DFT results

[DFT-r2SCAN] Rb2SiP4O13 (space group P-1, no. 2): elastic stiffness C45 = -2.6 GPa, elastic stiffness C46 = -1.9 GPa, elastic stiffness C56 = 8.3 GPa
[DFT-r2SCAN] RbHoO2 (space group R-3m, no. 166): magnitude of CQ(O) = 0.100 MHz, highest-frequency O NQR line = 0.030 MHz
[DFT-HSE06] Eu2MgIrO6 (space group P21/c): calculated smallest direct gap = 0.87 eV
[r2SCAN+rVV10] Ta2MoBSb (space group Cmcm): net spin moment = 0.0 μB per atom